{"formula": "LaPt6Ga4", "sg": "P-6m2", "xc": "r2SCAN", "volume of the conventional unit cell (Z = 1) [Å³]": 184.2, "volume per atom [Å³]": 16.75}
{"formula": "hexagonal ZrZn2", "sg": "#191", "xc": "PBE", "unit cell volume [Å³]": 52.08, "number of formula units Z": 1}
{"formula": "In2Ga2PSb3", "sg": "P3m1", "xc": "r2SCAN", "cell volume (8 atoms) [Å³]": 238.3, "volume per atom [Å³]": 29.78}
{"formula": "CuCoIn2Se5", "sg": "P1", "xc": "r²SCAN+rVV10", "unit cell volume [Å³]": 1668, "number of atoms in the cell": 72, "volume per atom [Å³]": 23.17}